Computed values

* BaSb7O9 (space group P4/mmm, no. 123): HSE06 unit cell volume 273.0 Å³, number of atoms in the cell 17, volume per atom 16.06 Å³
* lithium triniobate (space group P2_1/c, no. 14): HSE06 cell volume V (48 atoms) 549.1 Å³
* SbAl3As4 (space group P3m1, no. 156): HSE06 unit cell volume 203.5 Å³, number of formula units Z 1, volume per atom 25.44 Å³
* KLaSn2O6 (space group C2/m, no. 12): PBEsol volume of the conventional unit cell (20 atoms) 371.5 Å³